Calculated properties

crystal  space group  theory  result
FeBaF₅  P2₁/c  r2SCAN+U  electron density-of-states effective mass 27 m0; 300 K effective density of conduction-band states N_C 3.6e+21 per cm³; separation between the lowest conduction band and the next one of the same spin 0.00 eV; spin splitting between the conduction band edges 0.07 eV; hole effective mass m_p* 18 m0; m_dh* 9.2 m0
C₇H₅Br₂NO₂  P-1  r2SCAN+rVV10  electron density-of-states effective mass 14 m0; 300 K effective density of conduction-band states N_C 1.3e+21 per cm³; energy difference between the first and second conduction bands 0.00 eV; hole effective mass m_p* 3.6 m0; m_dh* 3.3 m0; effective density of states at the valence band edge at 300 K 1.5e+20 per cm³
gadolinium pyrogermanate (Gd₂Ge₂O₇)  P-1  DFT (r2SCAN)  electron density-of-states effective mass 0.41 m0; 300 K effective density of conduction-band states N_C 6.6e+18 per cm³; separation between the lowest conduction band and the next one of the same spin 0.26 eV; spin splitting between the conduction band edges 0.02 eV; hole effective mass m_p* 11 m0; m_dh* 5.1 m0
CrSr₃N₄  Pbca  DFT (r2SCAN)  electron density-of-states effective mass 1.9 m0; 300 K effective density of conduction-band states N_C 6.7e+19 per cm³; energy difference between the first and second conduction bands 0.00 eV; hole effective mass m_p* 5.6 m0; m_dh* 8.6 m0; effective density of states at the valence band edge at 300 K 6.4e+20 per cm³